Computed values

CuInSSe (Cc, No. 9) by DFT-PBE => cell volume V (16 atoms) 377.1 Å³
AgBSe₂ (I4̄2d, No. 122) by r2SCAN+D3(BJ)-ATM => cell volume V (16 atoms) 302.1 Å³, volume per atom 18.88 Å³
Pb₄AsI₅ (C2/m, No. 12) by DFT-PBEsol => cell volume V (Z = 2) 761.8 Å³, volume per atom 38.09 Å³
WMn₂Ni (P4/mmm, No. 123) by MACE-MPA-0 (machine-learned potential) => cell volume V (Z = 1) 49.17 Å³